Calculated properties

At the r²SCAN level, HfZrTiN2 (space group R3m) shows a resistivity times mean free path, ρλ (along c) of 15.29 10⁻¹⁶ Ω m².
According to r²SCAN, Si2Al3 (space group R-3m) (on the lattice of Ga2Al3) has a resistivity times mean free path, ρλ (along c) of 5.469 10⁻¹⁶ Ω m².